Simulation summary

[GGA-PBE] calcium nickel oxide CaNi2O4 [#63]: volume of the conventional unit cell (Z = 4) = 284.4 Å³
[r²SCAN] nickel bismuthide (NiBi) [#63]: volume of the conventional unit cell (Z = 4) = 149.4 Å³, volume per atom = 18.68 Å³
[LDA] intermetallic NiIr3 [#221]: volume of the conventional unit cell = 52.78 Å³, number of atoms in the cell = 4
[r²SCAN] scandium(III) selenide (Sc2Se3) [#11]: volume of the conventional unit cell (Z = 2) = 247.6 Å³, volume per atom = 24.76 Å³